Simulation summary

monolayer PtSeS stacked on monolayer InSe by r2SCAN+rVV10 => binding energy 13.0 meV/Å², spacing 3.36 Å, interface dipole 0.0848 eV